First-principles data

## ordered InBr0.5Cl0.5 (space group Amm2, No. 38)
r2SCAN+rVV10 results
nearest neighbours (In–Cl): 2.82 Å
nearest neighbours (In–Br): 2.95 Å

## Hf8C3N2 (space group C2/m, No. 12)
r2SCAN meta-GGA results
nearest neighbours (Hf–N): 2.23 Å
nearest neighbours (Hf–C): 2.24 Å

## Hf2Cu3Ga4 (space group Cmce)
r2SCAN meta-GGA results
nearest neighbours (Cu–Ga): 2.41 Å
nearest neighbours (Hf–Cu): 2.87 Å

## KTlZrF6 (space group P-31c)
r2SCAN meta-GGA results
nearest neighbours (Zr–F): 2.02 Å
nearest neighbours (K–F): 2.67 Å
nearest neighbours (Tl–F): 2.80 Å

## LaRh2GaAs (space group P4/nmm)
r2SCAN meta-GGA results
nearest neighbours (Rh–As): 2.44 Å
nearest neighbours (Rh–Ga): 2.54 Å
nearest neighbours (La–Rh): 3.20 Å

## Rh2ScB2 (space group I4/mmm, No. 139)
r2SCAN meta-GGA results
nearest neighbours (B–B): 1.89 Å
nearest neighbours (Rh–B): 2.21 Å
nearest neighbours (Sc–Rh): 2.82 Å

## BaNiSn (space group Pnma)
r2SCAN meta-GGA results
nearest neighbours (Ni–Sn): 2.51 Å
nearest neighbours (Ba–Ni): 3.08 Å

## Sc2BaGe3O10 (space group P2_1/m, No. 11)
r2SCAN meta-GGA results
nearest neighbours (Ge–O): 1.73 Å
nearest neighbours (Sc–O): 2.06 Å
nearest neighbours (Ba–O): 2.69 Å